Computed values

According to r2SCAN, CaAu5Si2 (Immm) has a states at Fermi level with spin-orbit coupling of 0.29 per eV per atom.

According to r2SCAN+rVV10, BeGaSiP3 (I-42d) has a net magnetic moment of 0.00 μB/atom.

According to r2SCAN, Sc3Ge4 (Cmcm) has a shear modulus of 58.2 GPa, a Young's modulus of 144 GPa, a Poisson ratio of 0.24, a density of 5.32 g/cm³, a hydrostatic bulk modulus of 90.4 GPa and a universal anisotropy index of 0.15.

According to HSE06, Sr2PdAl2Ga (P-6m2) (remark: doubtful: it includes the strain energy of another functional's geometry) has a formation energy of -0.51 eV/atom.

At the r2SCAN level, the Y-Ru-Ag compound Y4Ru3Ag (P4/mmm, No. 123) (remark: metallic, and in good metals electrons carry most of the heat) shows a bulk over shear modulus of 2.37, a longitudinal sound speed of 4.47 km/s, a transverse sound speed of 2.33 km/s, a mean sound speed of 2.60 km/s, a Debye temperature of 282 K and a minimum lattice thermal conductivity of 0.67 W/(m K).

At the r2SCAN+rVV10 shifted to the HSE06 gap level, C7H15N3O5 (P21) shows a refractive index at 589 nm (along b) of 1.60, a refractive index at 589 nm (at 42° from c) of 1.61 and a refractive index at 589 nm (at 29° from a) of 1.65.

According to r2SCAN+rVV10, a (101)-oriented Mg2Cd2Te3Se surface (C2, No. 5) (Mg2Cd2Te3Se-terminated, with Mg2Cd2Te3Se beneath) has an outer atoms move out from slab middle (Cd) of -0.57 Å, an outer atoms move out from slab middle (Te) of 0.25 Å, an outer atoms move out from slab middle (Mg) of -0.51 Å and an outer atoms move out from slab middle (Se) of 0.06 Å.

According to r2SCAN, calcium palladium phosphide (Ca2PdP) (P21/m, No. 11) has a states at the Fermi level of 0.59 per eV per atom.

At the r2SCAN+DMFT at 600 K with a fixed double counting level, nickel vanadium germanide (Ni2VGe) (P63/mmc, No. 194) (double counting: fixed, bands: r2scan, kelvin: 600) shows a magnetic ions' share of the states at the poorer edge of the gap by DMFT, taken as 0 if there is no gap or a wide band sets it of 0.00 %.

According to r2SCAN with HSE06 band edges, the V_{O} defect in barium nickel oxide (BaNiO2) (Cmcm, No. 63) has a zero phonon line (electron capture at charge +1) of 1.43 eV, a relaxation energy (electron capture at charge +1) of 0.39 eV, an emission peak if radiative (electron capture at charge +1) of 1.04 eV and an emission width at 300 K (electron capture at charge +1) of 0.33 eV.

At the r2SCAN with HSE06 band edges level, the V_{F} defect in CaCuSF (P4/nmm, No. 129) shows an emission width at 300 K (hole capture at charge 0) of 0.52 eV.

At the PBEsol level, the Co-Ir-Al compound Co2Ir3Al4 (Pmmm, No. 47) (collinear up-up-down state) (remark: doubtful) shows an energy relative to the parallel start of 36.41 meV per Co atom.

At the r2SCAN level, thorium iridium arsenide (Th2IrAs2) (P63/mmc, No. 194) shows a states at the Fermi level of 0.62 per eV per atom.

According to r2SCAN with HSE06 band edges, Cl on O's site in Pb2B2O5 (P1) (site 1a at 0.9 0.43 0.41, in the growth that favours it most) has a formation energy with Fermi level in mid gap of 0.71 eV.

At the PET-OMAD-S (machine-learned potential) level, YScCTe (P63mc) shows a shear modulus (Hill average) of 58.90 GPa, a Young's modulus (Hill average) of 146.5 GPa, an elastic constant C11 of 159.4 GPa, an elastic constant C12 of 52.83 GPa, an elastic constant C13 of 66.36 GPa and an elastic constant C33 of 169.7 GPa.

At the r2SCAN shifted to the HSE06 gap level, DyCd2SbO6 (R3, No. 146) shows a refractive index at long wavelengths of 1.97, an electronic permittivity of 3.89, a refractive index at 589 nm of 2.01, a birefringence at long wavelengths of 0.041, a birefringence at 589 nm of 0.044 and a Abbe number of 32.

At the r2SCAN+U level, holmium manganese oxide (HoMn2O5) (Pbam, No. 55) shows a nearest neighbours (Mn–O) of 1.86 Å and a nearest neighbours (Ho–O) of 2.31 Å.

According to r2SCAN, Hf2WRu5B2 (P4/mbm) has a reflectance (450 nm) of 56 %, a reflectance (550 nm) of 56 %, a reflectance (633 nm) of 59 % and a reflectance (650 nm) of 59 %.

At the r2SCAN level, titanium vanadium nitride (Ti7VN8) (Fm-3m, No. 225) (for T = 600 K) shows a frequency below which heat is carried (50%) of 149 cm-1 and a frequency below which heat is carried (90%) of 195 cm-1.

At the r2SCAN level, scandium gallium hafnium oxide (ScGaHfO5) (I4/mmm, No. 139) shows a volume of 13.3 Å³/atom.

According to r2SCAN+D3(BJ), Ge2STeSe2 (Cm) has a lowest optical phonon at the zone centre (negative if imaginary) of 51.09 cm⁻¹.

At the r2SCAN level, the Ta-Nb-Rh-Sn compound TaNbRh2Sn2 (Pm, No. 6) shows a distance to the next valence band of 0.00 eV.

At the HSE06 level, the N_{C}–O_{i} complex in 4H-silicon carbide (P63mc, No. 186) shows a net spin moment (charge +1) of 0 μB and a net spin moment (charge -1) of 0 μB.

According to r2SCAN+rVV10, Pm-3n W(100)/P2/c InTaO4(010) has a shortest distance across of 2.06 Å and an interface dipole of 0.204 eV.

At the r2SCAN level, magnesium iridium germanide (Mg2Ir2Ge) (Immm, No. 71) shows a unscreened plasma energy of free electrons of 5.49 eV, a least unscreened plasma energy over polarisations of 4.13 eV, a lowest plasmon of 18.66 eV, a plasmonic quality −ε1/ε2 at 633 nm of 0.14, a sunlight absorbed by an opaque piece of 45 % and a daylight through a 10 nm film of 36 %.

At the r2SCAN level, potassium lithium lead oxide (KLiPbO3) (P21/m, No. 11) shows a calculated least direct gap of 1.86 eV and a calculated band gap with spin-orbit coupling of 1.74 eV.

At the r2SCAN level, calcium copper tin oxide (CaCu3Sn4O12) (Im-3, No. 204) shows a calculated least direct gap slope with log volume of -6.81 eV, a log moment slope with log volume of 0.04 and a hydrostatic bulk modulus of 201 GPa.

According to r2SCAN+rVV10, K3PS4 (potassium tetrathiophosphate) (Pnma, No. 62) has a bulk modulus of 22 GPa.

According to r2SCAN, vanadium platinum silicide (V6PtSi) (Pm-3, No. 200) has an interband ε2 (0.5 eV) of 71, an interband ε2 (0.75 eV) of 48, an interband ε2 (1 eV) of 53, an interband ε2 (1.25 eV) of 61, an interband ε2 (1.5 eV) of 54 and an interband ε2 (2 eV) of 35.

According to r2SCAN, Ti2Co3Mg2 (R3m) (on the lattice of Ti2Co3Al2) has a calculated band gap of 0.00 eV.

According to r2SCAN with spin–orbit coupling, the Co-Ni-Ir compound CoNi2Ir (Pmm2, No. 25) has an orbital moments (spins along b, Co) of 0.079 μB and an orbital moments (spins along c, Co) of 0.088 μB.

At the r2SCAN level, Rb2Cd2TeO6 (C2/m, No. 12) shows a distance to the next valence band of 0.09 eV.